Simulation summary

The Y 3d level in tetragonal Si2Y (reference: yttrium, in space group 194) was studied in r2SCAN, where its binding energy from the Fermi level equals 156.37 eV, its binding energy shift equals 0.57 eV, its initial state part of the shift equals 0.33 eV and its screening part of the shift equals 0.23 eV. Within r2SCAN, the Si 2p level in Co2FeSi (Fm-3m) (reference: silicon, in space group 227) is found to have a binding energy from the Fermi level of 99.80 eV, a binding energy shift of 1.01 eV, an initial state part of the shift of 1.20 eV and a screening part of the shift of -0.19 eV.